Calculated properties

Task: estimate the GFN1-xTB (tight binding) result for diamond (C).
Answer: conventional cell volume (8 atoms) 44.53 Å³

Task: estimate the PET-MAD-S 1.6 (machine-learned potential) result for Ti₃Ni₂ [P4/mmm].
Answer: unit cell volume (Z = 2) 141.2 Å³